Computed values

Q: What does HSE06 + spin-orbit coupling give for valence-band holes in boron nitride (BN) (space group P6_3/mmc)?
A: The thermoelectric power at room temperature and a carrier density of 1e+18 cm⁻³ is 537 μV K⁻¹, the thermoelectric power at room temperature and a carrier density of 1e+19 cm⁻³ is 341 μV K⁻¹, the thermoelectric power at room temperature and a carrier density of 1e+20 cm⁻³ is 158 μV K⁻¹ and the thermoelectric power at room temperature and a carrier density of 1e+21 cm⁻³ is 45 μV K⁻¹.

Q: What does r²SCAN + spin-orbit coupling give for n-type conduction in Cu2ZrTeS2 (space group C2/m) (remark: The undoped crystal's own electrons and holes change the coefficient by 10 μV/K or more up to 10¹⁸ per cm³ at 300 K, up to 10¹⁹ at 600 K and up to 10²⁰ at 900 K, and the second set's often at heavier doping and lower temperature too. Those values, of which some even have their sign reversed, hang on the gap, and on giving electrons and holes the same relaxation time. r2SCAN usually makes a gap too narrow. HSE06 gives these bands a gap of 0.65 eV)?
A: The thermoelectric power at room temperature and a carrier density of 1e+18 cm⁻³ is -434 μV K⁻¹, the thermoelectric power at room temperature and a carrier density of 1e+19 cm⁻³ is -284 μV K⁻¹, the thermoelectric power at room temperature and a carrier density of 1e+20 cm⁻³ is -117 μV K⁻¹ and the thermoelectric power at room temperature and a carrier density of 1e+21 cm⁻³ is -11 μV K⁻¹.

Q: What does HSE06 + spin-orbit coupling give for valence-band holes in Ba2SeO5 (space group I4mm) (remark: The holes are so heavy that they may hop rather than move in bands, which the calculation assumes)?
A: The thermoelectric power at room temperature and a carrier density of 1e+18 cm⁻³ is 727 μV K⁻¹, the thermoelectric power at room temperature and a carrier density of 1e+19 cm⁻³ is 529 μV K⁻¹, the thermoelectric power at room temperature and a carrier density of 1e+20 cm⁻³ is 334 μV K⁻¹ and the thermoelectric power at room temperature and a carrier density of 1e+21 cm⁻³ is 160 μV K⁻¹.

Task: estimate the HSE06 + spin-orbit coupling result for n-type conduction in Ba3La4O9 (space group R3).
Answer: thermoelectric power at room temperature and a carrier density of 1e+18 cm⁻³ -417 μV K⁻¹, thermoelectric power at room temperature and a carrier density of 1e+19 cm⁻³ -225 μV K⁻¹ and thermoelectric power at room temperature and a carrier density of 1e+20 cm⁻³ -76 μV K⁻¹

Task: estimate the HSE06 + spin-orbit coupling result for n-type conduction in sodium hexafluoroaluminate (Na3AlF6) (space group Immm).
Answer: thermoelectric power at room temperature and a carrier density of 1e+18 cm⁻³ -425 μV K⁻¹, thermoelectric power at room temperature and a carrier density of 1e+19 cm⁻³ -233 μV K⁻¹ and thermoelectric power at room temperature and a carrier density of 1e+20 cm⁻³ -79 μV K⁻¹

Task: estimate the r²SCAN + spin-orbit coupling result for n-type conduction in MgZnTe2 (space group R3m).
Answer: thermoelectric power at room temperature and a carrier density of 1e+18 cm⁻³ -253 μV K⁻¹, thermoelectric power at room temperature and a carrier density of 1e+19 cm⁻³ -94 μV K⁻¹ and thermoelectric power at room temperature and a carrier density of 1e+20 cm⁻³ -28 μV K⁻¹

Task: estimate the HSE06 + spin-orbit coupling result for n-type conduction in zirconium molybdate (ZrMo2O8) (space group Pmn2_1).
Answer: thermoelectric power at room temperature and a carrier density of 1e+18 cm⁻³ -483 μV K⁻¹, thermoelectric power at room temperature and a carrier density of 1e+19 cm⁻³ -288 μV K⁻¹, thermoelectric power at room temperature and a carrier density of 1e+20 cm⁻³ -116 μV K⁻¹ and thermoelectric power at room temperature and a carrier density of 1e+21 cm⁻³ -27 μV K⁻¹

Q: What does HSE06 + spin-orbit coupling give for valence-band holes in platinum tetrafluoride (PtF4) (space group Fdd2) (remark: The holes are so heavy that they may hop rather than move in bands, which the calculation assumes)?
A: The thermoelectric power at room temperature and a carrier density of 1e+18 cm⁻³ is 804 μV K⁻¹, the thermoelectric power at room temperature and a carrier density of 1e+19 cm⁻³ is 605 μV K⁻¹, the thermoelectric power at room temperature and a carrier density of 1e+20 cm⁻³ is 407 μV K⁻¹ and the thermoelectric power at room temperature and a carrier density of 1e+21 cm⁻³ is 205 μV K⁻¹.

Q: What does r²SCAN + spin-orbit coupling give for valence-band holes in InGa3O6 (space group P-1) (remark: The holes are so heavy that they may hop rather than move in bands, which the calculation assumes)?
A: The thermoelectric power at room temperature and a carrier density of 1e+18 cm⁻³ is 793 μV K⁻¹, the thermoelectric power at room temperature and a carrier density of 1e+19 cm⁻³ is 595 μV K⁻¹, the thermoelectric power at room temperature and a carrier density of 1e+20 cm⁻³ is 396 μV K⁻¹ and the thermoelectric power at room temperature and a carrier density of 1e+21 cm⁻³ is 199 μV K⁻¹.

Q: What does HSE06 + spin-orbit coupling give for valence-band holes in aluminum iodate (Al(IO3)3) (space group P6_3) (remark: The holes are so heavy that they may hop rather than move in bands, which the calculation assumes)?
A: The thermoelectric power at room temperature and a carrier density of 1e+18 cm⁻³ is 738 μV K⁻¹, the thermoelectric power at room temperature and a carrier density of 1e+19 cm⁻³ is 540 μV K⁻¹, the thermoelectric power at room temperature and a carrier density of 1e+20 cm⁻³ is 341 μV K⁻¹ and the thermoelectric power at room temperature and a carrier density of 1e+21 cm⁻³ is 138 μV K⁻¹.

Q: What does r²SCAN + spin-orbit coupling give for valence-band holes in Ba3Co(CN)3 (space group P6_3/m) (remark: The undoped crystal's own electrons and holes change the coefficient by 10 μV/K or more up to 10¹⁸ per cm³ at 600 K and up to 10¹⁹ at 900 K, and the second set's often at heavier doping and lower temperature too. Those values hang on the gap, and on giving electrons and holes the same relaxation time. r2SCAN usually makes a gap too narrow. HSE06 gives these bands a gap of 1.18 eV)?
A: The thermoelectric power at room temperature and a carrier density of 1e+18 cm⁻³ is 680 μV K⁻¹, the thermoelectric power at room temperature and a carrier density of 1e+19 cm⁻³ is 481 μV K⁻¹, the thermoelectric power at room temperature and a carrier density of 1e+20 cm⁻³ is 284 μV K⁻¹ and the thermoelectric power at room temperature and a carrier density of 1e+21 cm⁻³ is 92 μV K⁻¹.

Task: estimate the r²SCAN + spin-orbit coupling result for holes in C8H8Cl2N4Zn (space group Ccce).
Answer: thermoelectric power at room temperature and a carrier density of 1e+18 cm⁻³ 646 μV K⁻¹, thermoelectric power at room temperature and a carrier density of 1e+19 cm⁻³ 448 μV K⁻¹, thermoelectric power at room temperature and a carrier density of 1e+20 cm⁻³ 256 μV K⁻¹ and thermoelectric power at room temperature and a carrier density of 1e+21 cm⁻³ 99 μV K⁻¹

Q: What does r²SCAN + spin-orbit coupling give for valence-band holes in InAsF6 (space group R-3) (remark: The holes are so heavy that they may hop rather than move in bands, which the calculation assumes)?
A: The thermoelectric power at room temperature and a carrier density of 1e+18 cm⁻³ is 793 μV K⁻¹, the thermoelectric power at room temperature and a carrier density of 1e+19 cm⁻³ is 594 μV K⁻¹, the thermoelectric power at room temperature and a carrier density of 1e+20 cm⁻³ is 396 μV K⁻¹ and the thermoelectric power at room temperature and a carrier density of 1e+21 cm⁻³ is 198 μV K⁻¹.

Task: estimate the r²SCAN + spin-orbit coupling result for valence-band holes in KCu3Te2 (space group C2/m) (remark: The undoped crystal's own electrons and holes change the coefficient by 10 μV/K or more up to 10¹⁸ per cm³ at 900 K, and the second set's often at heavier doping and lower temperature too. Those values hang on the gap, and on giving electrons and holes the same relaxation time. r2SCAN usually makes a gap too narrow. HSE06 gives these bands a gap of 1.28 eV).
Answer: thermoelectric power at room temperature and a carrier density of 1e+18 cm⁻³ 520 μV K⁻¹, thermoelectric power at room temperature and a carrier density of 1e+19 cm⁻³ 324 μV K⁻¹, thermoelectric power at room temperature and a carrier density of 1e+20 cm⁻³ 138 μV K⁻¹ and thermoelectric power at room temperature and a carrier density of 1e+21 cm⁻³ 32 μV K⁻¹

Task: estimate the HSE06 + spin-orbit coupling result for valence-band holes in CuNbO3 (space group C2/m) (remark: The holes are so heavy that they may hop rather than move in bands, which the calculation assumes).
Answer: thermoelectric power at room temperature and a carrier density of 1e+18 cm⁻³ 787 μV K⁻¹, thermoelectric power at room temperature and a carrier density of 1e+19 cm⁻³ 588 μV K⁻¹, thermoelectric power at room temperature and a carrier density of 1e+20 cm⁻³ 390 μV K⁻¹ and thermoelectric power at room temperature and a carrier density of 1e+21 cm⁻³ 188 μV K⁻¹